Computed values

r2SCAN+rVV10 with HSE06 band edges gives monolayer α-In2Se3 (octahedral In down) on NbC(100) (remark: the sheet didn't stay whole; this method failed a lab check: a barrier's change between two contacts, against spectra) an electron barrier of -0.505 eV and a hole barrier of 2.043 eV.

r2SCAN+rVV10 with HSE06 band edges gives cubic LaSb (100) on top of cubic CdTe (100) (remark: this method failed a lab check: a barrier's change between two metals on one substrate) an electron barrier of 0.732 eV and a hole barrier of 0.560 eV.

r2SCAN+rVV10 with HSE06 band edges predicts that P4/mmm FePd(100) on I-42d CuAlS2(110) (remark: this method failed a lab check: a barrier's change between two metals on one substrate) has an electron barrier of 1.55 eV and a hole barrier of 1.58 eV.